Calculated properties

formula	space group	theory	result
PUV	Pnma	r2SCAN	absolute local spin moment on U including SOC 0.93 μ_B; net spin magnetic moment including spin–orbit interaction 1.18 μB per formula unit
Br6FrV2	C2/m	r2SCAN+U+rVV10	absolute local spin moment on V including SOC 2.26 μ_B; net spin magnetic moment including spin–orbit interaction 5.00 μB per formula unit
KBiNiBr6	P312	r2SCAN+U+rVV10	absolute local spin moment on Ni including SOC 1.66 μ_B
CrHI4	C2/c	r2SCAN+U+rVV10	absolute local spin moment on Cr including SOC 3.19 μ_B; net spin magnetic moment including spin–orbit interaction 3.02 μB per formula unit
LiYI3	P21/m	r2SCAN+rVV10	absolute local spin moment on Y including SOC 0.43 μ_B
Na4Np3S8Zr	R-3m	r2SCAN	absolute local spin moment on Np including SOC 3.48 μ_B; absolute local spin moment on Zr including SOC 0.41 μ_B
Y5FeAu2	Pbam	r2SCAN	absolute local spin moment on Fe including SOC 1.28 μ_B
O6RuSr2Ta	Fm-3m	r2SCAN	absolute local spin moment on Ru including SOC 0.60 μ_B; net spin magnetic moment including spin–orbit interaction 0.99 μB per formula unit
CsOs(PO4)2	P-3	r2SCAN	absolute local spin moment on Os including SOC 1.28 μ_B
FeHf2V3	R-3m	r2SCAN	absolute local spin moment on V including SOC 0.43 μ_B; absolute local spin moment on Fe including SOC 1.53 μ_B; net spin magnetic moment including spin–orbit interaction 0.41 μB per formula unit
FeO8PaV2	Cm	r2SCAN+U	absolute local spin moment on Fe including SOC 3.42 μ_B; net spin magnetic moment including spin–orbit interaction 3.00 μB per formula unit
Ba2BiO6Pd	C2/m	r2SCAN	absolute local spin moment on Pd including SOC 0.40 μ_B
Sc6ZnSn2	P-62m	r2SCAN	absolute local spin moment on Sc including SOC 0.45 μ_B; net spin magnetic moment including spin–orbit interaction 4.87 μB per formula unit
O4TaV	C2/m	r2SCAN+U	absolute local spin moment on V including SOC 1.47 μ_B
Cl6Fr2NaYb	Fm-3m	r2SCAN+rVV10	absolute local spin moment on Yb including SOC 0.82 μ_B
RaNp(PO4)2	C2/c	r2SCAN+U	absolute local spin moment on Np including SOC 2.55 μ_B